r²SCAN run on Mg2ScCr3Se8 (space group No. 166) finished: V_zz(Mg) = -0.078 ×10²¹ V/m², electric field gradient asymmetry η at the magnesium nucleus = 0.00, Mg quadrupolar coupling constant C_Q (absolute value) = 0.377 MHz, highest zero-field quadrupole resonance frequency of the Mg nuclei = 0.113 MHz, V_zz(Sc) = -0.74 ×10²¹ V/m², electric field gradient asymmetry η at the scandium nucleus = 0.00
r²SCAN run on AgHfVO5 (space group No. 15) finished: V_zz(Ag) = -11.0 ×10²¹ V/m², electric field gradient asymmetry η at the silver nucleus = 0.70, V_zz(Hf) = -35.9 ×10²¹ V/m², electric field gradient asymmetry η at the hafnium nucleus = 0.21, Hf quadrupolar coupling constant C_Q (absolute value) = 2927 MHz, highest zero-field quadrupole resonance frequency of the Hf nuclei = 624 MHz
r²SCAN run on CaEu2SbO6 (space group No. 14) finished: V_zz(Ca) = -0.91 ×10²¹ V/m², electric field gradient asymmetry η at the calcium nucleus = 0.55, Ca quadrupolar coupling constant C_Q (absolute value) = 0.896 MHz, highest zero-field quadrupole resonance frequency of the Ca nuclei = 0.186 MHz, V_zz(Sb) = -2.12 ×10²¹ V/m², electric field gradient asymmetry η at the antimony nucleus = 0.69
r²SCAN run on Sn2O(CN2) (tin(II) oxide carbodiimide) (space group No. 56) finished: V_zz(Sn) = -25.1 ×10²¹ V/m², electric field gradient asymmetry η at the tin nucleus = 0.24, V_zz(C) = -3.74 ×10²¹ V/m², electric field gradient asymmetry η at the carbon nucleus = 0.25, V_zz(O) = 2.03 ×10²¹ V/m², electric field gradient asymmetry η at the oxygen nucleus = 0.93
r2SCAN+rVV10 run on ZrF4·3H2O (space group No. 14) finished: V_zz(Zr) = 7.28 ×10²¹ V/m², electric field gradient asymmetry η at the zirconium nucleus = 0.96, Zr quadrupolar coupling constant C_Q (absolute value) = 31.0 MHz, highest zero-field quadrupole resonance frequency of the Zr nuclei = 8.25 MHz
r²SCAN run on Ba5Al2Sn5 (space group No. 12) finished: V_zz(Al) = 2.26 ×10²¹ V/m², electric field gradient asymmetry η at the aluminum nucleus = 0.03, Al quadrupolar coupling constant C_Q (absolute value) = 8.01 MHz, highest zero-field quadrupole resonance frequency of the Al nuclei = 2.40 MHz
r²SCAN run on C15 HfNi2 (space group Fd-3m) finished: V_zz(Hf) = 0.00 ×10²¹ V/m², V_zz(Ni) = -2.05 ×10²¹ V/m², electric field gradient asymmetry η at the nickel nucleus = 0.00, Ni quadrupolar coupling constant C_Q (absolute value) = 8.04 MHz, highest zero-field quadrupole resonance frequency of the Ni nuclei = 4.02 MHz
r²SCAN run on Mg2NiAu (space group No. 123) finished: V_zz(Mg) = 0.11 ×10²¹ V/m², Mg quadrupolar coupling constant C_Q (absolute value) = 0.520 MHz, highest zero-field quadrupole resonance frequency of the Mg nuclei = 0.153 MHz, V_zz(Ni) = -0.62 ×10²¹ V/m², electric field gradient asymmetry η at the nickel nucleus = 0.00
r²SCAN run on Ag2CrV2S6 (space group No. 12) finished: V_zz(Ag) = -20.9 ×10²¹ V/m², electric field gradient asymmetry η at the silver nucleus = 0.01, V_zz(Cr) = 2.52 ×10²¹ V/m², electric field gradient asymmetry η at the chromium nucleus = 0.08, Cr quadrupolar coupling constant C_Q (absolute value) = 9.14 MHz, highest zero-field quadrupole resonance frequency of the Cr nuclei = 4.57 MHz
r2SCAN+rVV10 run on La4RhPSe2 (space group No. 10) finished: V_zz(Rh) = 10.1 ×10²¹ V/m², electric field gradient asymmetry η at the rhodium nucleus = 0.01, V_zz(P) = -1.19 ×10²¹ V/m², electric field gradient asymmetry η at the phosphorus nucleus = 0.88
r²SCAN run on LiGdS2 (space group No. 166) finished: V_zz(Li) = 0.026 ×10²¹ V/m², electric field gradient asymmetry η at the lithium nucleus = 0.00, Li quadrupolar coupling constant C_Q (absolute value) = 0.025 MHz, highest zero-field quadrupole resonance frequency of the Li nuclei = 0.013 MHz, V_zz(Gd) = 2.73 ×10²¹ V/m², electric field gradient asymmetry η at the gadolinium nucleus = 0.02
r²SCAN run on CdZnO2 (space group No. 156) finished: V_zz(Cd) = -1.82 ×10²¹ V/m², electric field gradient asymmetry η at the cadmium nucleus = 0.00, V_zz(Zn) = -1.49 ×10²¹ V/m², electric field gradient asymmetry η at the zinc nucleus = 0.00, Zn quadrupolar coupling constant C_Q (absolute value) = 4.41 MHz, highest zero-field quadrupole resonance frequency of the Zn nuclei = 1.32 MHz